Computed values

r2SCAN meta-GGA predicts that Nb4Zn2C (Fd-3m) has a cell volume (Z = 16) of 1673 Å³.
GGA-PBEsol gives trigonal AlGa4AuSb6 (P3m1, #156) a unit cell volume of 343.3 Å³, a number of formula units Z of 1 and a volume per atom of 28.61 Å³.
r2SCAN meta-GGA gives vacancy-ordered double perovskite ZrCs2Cl6 a unit-cell volume (36 atoms) of 1153 Å³.
GGA-PBEsol predicts that tetragonal Sc2TeN (P4/mmm, #123) has a volume of the unit cell (4 atoms) of 73.97 Å³.
r2SCAN meta-GGA predicts that orthorhombic AlFe2Y2 (Immm, #71) has a volume of the unit cell (Z = 2) of 200.4 Å³.
r2SCAN+rVV10 gives SrGe3 (I4/mmm) a unit cell volume (32 atoms) of 716.8 Å³ and a volume per atom of 22.40 Å³.
r2SCAN meta-GGA predicts that orthorhombic Au2Mg5Ba (Immm, #71) has a unit cell volume (16 atoms) of 396.8 Å³ and a volume per atom of 24.80 Å³.
DFT-LDA predicts that B20 CoSi has a volume of the unit cell of 82.42 Å³, a number of formula units Z of 4 and a volume per atom of 10.30 Å³.
r2SCAN meta-GGA gives tetragonal SnMn2 (P4/nmm, #129) (remark: doubtful) a unit cell volume (6 atoms) of 111.4 Å³.
r2SCAN+U predicts that orthorhombic Pt3MnO6 (Cmmm, #65) has a unit cell volume of 228.8 Å³ and a number of formula units Z of 2.
LDA+U predicts that trigonal Cu2InLaO4 (P-3m1, #164) has a unit cell volume of 123.7 Å³, a number of formula units Z of 1 and a volume per atom of 15.46 Å³.
r2SCAN+rVV10 gives KLiY2Ge2S6 (P21/m) a volume of the unit cell of 552.0 Å³ and a number of atoms in the cell of 24.
GGA-PBEsol predicts that BeNa2SiSe4 (I-4) has a unit cell volume (Z = 2) of 368.9 Å³.
r2SCAN+rVV10 gives monoclinic GaInS2 (P21/m, #11) a unit cell volume of 191.3 Å³ and a number of formula units Z of 2.
r2SCAN+U gives monoclinic CrCs2P3O10 (P21/c, #14) a conventional cell volume (64 atoms) of 1072 Å³.
GGA-PBE predicts that orthorhombic AlInCdO4 (Imma, #74) has a unit cell volume (28 atoms) of 352.0 Å³.